We ran r2SCAN+U on Li₂BiNi₃O₈ in R3̄ and found that its formation energy is -1.28 eV atom⁻¹.